r²SCAN gives the (113) surface of Fe3Ir8 (space group C2/m) (remark: on (113), next to Ir) a barrier to splitting adsorbed H2O in r2SCAN of 0.84 eV, a barrier to splitting gaseous H2O in r2SCAN of 0.29 eV and a transition-state energy for splitting H2O in r2SCAN of 0.288 eV.